First-principles data

R-3m SrCN2(01-12) on P42/mnm SnO2(110) by r2SCAN+rVV10 -> work of separation 1.53 J/m², shortest distance across 2.18 Å, interface dipole -2.58 eV
Fm-3m Pt(111) on P-3m1 Co2AlSi2(0001), fit 4 by r2SCAN+rVV10 -> work of separation 4.43 J/m², shortest distance across 2.23 Å, contact potential 0.668 eV
RuAl(110)/HfN(001) interface by r2SCAN+rVV10 -> work of separation 3.39 J/m², work of adhesion (at most twice the metal's surface energy) 3.39 J/m², contact angle 75 degrees, spacing 2.40 Å
Fd-3m LuIr2(111) on Cmce Ba5Sb4(201) by r2SCAN+rVV10 (remark: this method failed a lab check: work of separation) -> work of separation 1.99 J/m²
Ni2Si(001)/BaAg2(011) by r2SCAN+rVV10 -> work of separation 2.06 J/m², shortest distance across 2.55 Å, contact potential 2.36 eV
ZrTe2(0001)/Cu(110), lattice match 2 by r2SCAN+rVV10 -> work of separation 1.23 J/m², shortest distance across 2.49 Å, contact potential 0.533 eV
P4mm BaTiO3(110) on R-3m Bi2Se3(0001) by r2SCAN+rVV10 -> work of separation 0.298 J/m², shortest distance across 2.76 Å, interface dipole -0.0914 eV
TiN(100)/ScRh3(100) by r2SCAN+rVV10 -> work of separation 3.00 J/m², shortest distance across 2.17 Å, contact potential -2.10 eV
PdCoO2(0001)/Li(111), lattice match 2 by r2SCAN+rVV10 -> work of separation 5.47 J/m², shortest distance across 1.92 Å, contact potential 4.98 eV
Pb(111) on V-ended V2AlC(0001) (211 MAX structure) by r2SCAN+rVV10 -> work of separation 2.74 J/m², work of adhesion (at most twice the metal's surface energy) 0.93 J/m², contact angle 0 degrees, spacing 2.35 Å
Fm-3m Cu(111) on P63mc Ru7B3(0001) by r2SCAN+rVV10 -> work of separation 3.86 J/m², shortest distance across 2.46 Å, contact potential 0.297 eV
Ir3Ge7(110)/PbSe(110) by r2SCAN+rVV10 (remark: this method failed a lab check: work of separation) -> work of separation 1.05 J/m²